Simulation summary

Formula	Symmetry	System	Theory	Result
NbS4	C2/c	neutral Nb vacancy, Nb-rich	r2SCAN+rVV10	ΔE_f without atomic relaxation 5.97 eV; net moment change 1 μB
Ce4Pt3Au	Pmm2, no. 25	constrained to the La4Pt3Au lattice	GGA-PBEsol	magnetization M 0.35 Bohr magnetons per atom
(001)-oriented K2NiF4-type dicalcium silicate surface	I4/mmm, no. 139	outermost layer O, subsurface Ca	r²SCAN	outward relaxation of surface O atoms relative to the slab center 0.00 Å
K2TaCl4F2	C2/m	-	HSE	computed bandgap energy 2.49 eV
Rb2PbCdBr6	Fm-3m, no. 225	-	HSE	computed min. direct gap 3.51 eV; computed band gap in the presence of spin-orbit coupling 2.39 eV; computed minimum direct band gap with spin-orbit coupling 3.27 eV
NaLuSeS	P2/m, no. 10	-	GGA-PBEsol	mixing energy relative to NaLuSe2 and NaLuS2 in the R-3m structure 11.17 meV atom⁻¹
Hf4ZnSnN2	P-6m2, no. 187	-	r²SCAN	volume-normalized absorption cross section of a small nanosphere in water (400–700 nm) 16 μm²/μm³; volume-normalized absorption cross section of a small nanosphere in water (700–1350 nm) 4.6 μm²/μm³
FrNa2NbO4	I-42m, no. 121	-	r2SCAN shifted to the HSE06 gap	ordinary refractive index at 589 nm 1.78; refractive index n in the crystallographic c direction at λ = 589 nm 1.80
Al3Si	Pm-3m, no. 221	-	GGA-PBEsol	B_0 83 GPa
Mg2SeS	R-3m, no. 166	Yb-for-Mg substitution (YbMg), Δμ at the growth limit of lowest defect ΔH_f	r2SCAN with HSE06 band edges	formation energy E_f of the defect with charge +2 for a Fermi level at the top of the valence band -0.27 eV; formation energy E_f of the defect with charge +1 for a Fermi level at the top of the valence band -0.82 eV; formation energy E_f of the defect with charge 0 for a Fermi level at the top of the valence band 0.45 eV
NiSb(PO4)2	P2_1/m, no. 11	-	r2SCAN+U	electron density-of-states effective mass 4.1 mₑ; conduction-band effective DOS at room temperature 2.1e+20 cm^-3; energy offset of the next same-spin conduction band 0.18 eV; valence-band hole effective mass 3.5 mₑ; hole DOS mass m_dh 7.0 mₑ; VB effective density of states at room temperature 4.6e+20 cm^-3
InGa3Al3Sb7	R3m	-	r²SCAN	computed minimum vertical band gap 0.400 eV